Calculated properties

| Compound | Space group | Functional | Result |
|---|---|---|---|
| ScHf3N | Pmn21 | r2SCAN meta-GGA | cell volume V 186.7 Å³; number of atoms in the cell 10 |
| CdZn4SSe4 | I-4m2 | Stillinger-Weber (force field) | cell volume V 463.0 Å³; number of formula units Z 2 |
| InAgZr | P63/mmc, #194 | vdW-DF3-opt2 | cell volume V (Z = 2) 120.9 Å³ |
| BiAlCu | P63mc, #186 | HSE06 hybrid DFT | cell volume V (Z = 2) 129.4 Å³ |
| PtYP | P-6m2, #187 | DFT (PBEsol) | cell volume V 55.58 Å³; number of atoms in the cell 3; volume per atom 18.53 Å³ |
| FeS (iron monosulfide) | P4/nmm, #129 | PBE+D3(BJ) | cell volume V (4 atoms) 61.74 Å³; volume per atom 15.43 Å³ |
| Be5Hg3S7Se | P3m1, #156 | HSE06 hybrid DFT | cell volume V (Z = 1) 296.6 Å³ |
| PtRb4As2 | R-3m, #166 | PET-OMat-S (machine-learned potential) | cell volume V (hexagonal axes, 21 atoms) 867.2 Å³ |
| γ-vanadium dihydride | Fm-3m, #225 | r2SCAN meta-GGA | cell volume V (12 atoms) 74.23 Å³ |
| PaTl2RbF8 | I-4m2, #119 | r2SCAN meta-GGA | cell volume V (24 atoms) 464.4 Å³ |
| AgC5N6H3 | P21/c, #14 | r2SCAN meta-GGA | cell volume V 646.3 Å³; number of atoms in the cell 60; volume per atom 10.77 Å³ |
| TiO(NO3)2 | P-421c | r2SCAN+rVV10 | cell volume V (80 atoms) 940.0 Å³; volume per atom 11.75 Å³ |
| Cd3Pd2Ba | P6/mmm, #191 | r2SCAN+rVV10 | cell volume V (Z = 1) 136.7 Å³; volume per atom 22.78 Å³ |
| CdBeMg2S4 | R3m, #160 | PET-OMat-S (machine-learned potential) | cell volume V (hexagonal axes, 48 atoms) 1037 Å³; volume per atom 21.59 Å³ |
| C13H13ClN4O | P-1, #2 | r2SCAN+rVV10 | cell volume V (64 atoms) 606.7 Å³ |
| Mn3NaO6 | P1, #1 | r2SCAN meta-GGA | cell volume V (Z = 2) 217.4 Å³; volume per atom 10.87 Å³ |